Task: estimate the HSE06+D3(BJ) result for P$_8$SeS$_3$ in P1.
Answer: unit cell volume 248.0 Å³ and number of formula units Z 1

Q: What does PET-OMat-S (machine-learned potential) give for MoSi in P-6m2?
A: The volume of the unit cell (2 atoms) is 29.54 Å³.

Task: estimate the vdW-DF3-opt2 result for LaYSeTe in R3m.
Answer: volume of the unit cell (hexagonal axes, Z = 3) 339.3 Å³

Task: estimate the BEEF-vdW result for LaPtNAs in P4/nmm.
Answer: cell volume (Z = 2) 149.3 Å³